Task: estimate the r2SCAN shifted to the HSE06 gap result for monoclinic La₅Nb₂O₁₂ (lanthanum niobium oxide) (space group C2/m, #12).
Answer: computed absorption edge offset above E_g 0.02 eV, direct optical absorption onset E_onset at 10 μm⁻¹ 1.87 eV, linear absorption coefficient (direct transitions, 589 nm) 0.00 per μm and η_max of an ideal 0.5 μm thick solar cell (direct transitions only) 8.9 %

Q: What does r2SCAN shifted to the HSE06 gap+SOC give for monoclinic YInI₆ (yttrium indium iodide) (space group C2, #5)?
A: The computed absorption edge offset above E_g is 0.12 eV, the direct optical absorption onset E_onset at 10 μm⁻¹ is 2.78 eV, the linear absorption coefficient (direct transitions, 589 nm) is 0.00 per μm and the η_max of an ideal 0.5 μm thick solar cell (direct transitions only) is 15.6 %.

Q: What does r2SCAN+rVV10 shifted to the HSE06 gap give for trigonal Cm₂SiCl₂ (space group P3̄m1, #164)?
A: The computed absorption edge offset above E_g is 0.23 eV, the direct optical absorption onset E_onset at 10 μm⁻¹ is 0.76 eV, the linear absorption coefficient (direct transitions, 589 nm) is 18 per μm and the η_max of an ideal 0.5 μm thick solar cell (direct transitions only) is 7.8 %.

Task: estimate the r2SCAN+rVV10 shifted to the HSE06 gap result for TmYAg2Te4 (space group Cmm2) (remark: 4f levels left out).
Answer: computed absorption edge offset above E_g 0.53 eV, direct optical absorption onset E_onset at 10 μm⁻¹ 2.54 eV, linear absorption coefficient (direct transitions, 589 nm) 2.4 per μm and η_max of an ideal 0.5 μm thick solar cell (direct transitions only) 18.7 %

Q: What does r2SCAN shifted to the HSE06 gap give for monoclinic RbNa₃Zn₂Sn₂ intermetallic (space group Pm, #6)?
A: The computed absorption edge offset above E_g is 0.33 eV, the direct optical absorption onset E_onset at 10 μm⁻¹ is 1.43 eV, the linear absorption coefficient (direct transitions, 589 nm) is 63 per μm and the η_max of an ideal 0.5 μm thick solar cell (direct transitions only) is 1.4 %.

Q: What does r2SCAN+U shifted to the HSE06 gap give for triclinic Ac₂FeIrO₈ (actinium iron iridium oxide) (space group P1̄, #2)?
A: The computed absorption edge offset above E_g is 0.11 eV, the direct optical absorption onset E_onset at 10 μm⁻¹ is 1.64 eV, the linear absorption coefficient (direct transitions, 589 nm) is 17 per μm and the η_max of an ideal 0.5 μm thick solar cell (direct transitions only) is 29.9 %.

Q: What does r2SCAN+rVV10 shifted to the HSE06 gap give for orthorhombic BaErCuSe₃ (barium erbium copper selenide) (space group Cmcm, #63) (remark: 4f levels left out)?
A: The computed absorption edge offset above E_g is 0.76 eV, the direct optical absorption onset E_onset at 10 μm⁻¹ is 3.64 eV, the linear absorption coefficient (direct transitions, 589 nm) is 0.022 per μm and the η_max of an ideal 0.5 μm thick solar cell (direct transitions only) is 9.1 %.

Task: estimate the r2SCAN+rVV10 shifted to the HSE06 gap result for Na4LaNp3Se8 (space group R-3m).
Answer: computed absorption edge offset above E_g 0.19 eV, direct optical absorption onset E_onset at 10 μm⁻¹ 2.25 eV, linear absorption coefficient (direct transitions, 589 nm) 7.0 per μm and η_max of an ideal 0.5 μm thick solar cell (direct transitions only) 24.5 %

Task: estimate the r2SCAN+rVV10 shifted to the HSE06 gap result for orthorhombic Na₃AlSb₂ (sodium aluminum antimonide) (space group Ibam, #72).
Answer: computed absorption edge offset above E_g 0.49 eV, direct optical absorption onset E_onset at 10 μm⁻¹ 2.15 eV, linear absorption coefficient (direct transitions, 589 nm) 7.3 per μm and η_max of an ideal 0.5 μm thick solar cell (direct transitions only) 18.8 %

Task: estimate the r2SCAN shifted to the HSE06 gap result for rhombohedral Rb₃Tl₃PbO₈ (rubidium thallium lead oxide) (space group R3̄m, #166).
Answer: computed absorption edge offset above E_g 0.64 eV, direct optical absorption onset E_onset at 10 μm⁻¹ 3.36 eV, linear absorption coefficient (direct transitions, 589 nm) 0.00 per μm and η_max of an ideal 0.5 μm thick solar cell (direct transitions only) 8.5 %

Q: What does r2SCAN+U shifted to the HSE06 gap give for monoclinic Mg₅Ti₁₃O₃₀ (magnesium titanium oxide) (space group Cm, #8)?
A: The computed absorption edge offset above E_g is 0.11 eV, the direct optical absorption onset E_onset at 10 μm⁻¹ is 1.14 eV, the linear absorption coefficient (direct transitions, 589 nm) is 3.1 per μm and the η_max of an ideal 0.5 μm thick solar cell (direct transitions only) is 24.6 %.

Task: estimate the r2SCAN shifted to the HSE06 gap result for CaYCuTeS2 (space group Cmcm).
Answer: computed absorption edge offset above E_g 1.23 eV, direct optical absorption onset E_onset at 10 μm⁻¹ 3.11 eV, linear absorption coefficient (direct transitions, 589 nm) 0.40 per μm and η_max of an ideal 0.5 μm thick solar cell (direct transitions only) 11.9 %